Simulation summary

formula & theory & volume of the unit cell (8 atoms) [Å³] \\
\hline
Ti2SiC MAX phase & r²SCAN & 102.9 \\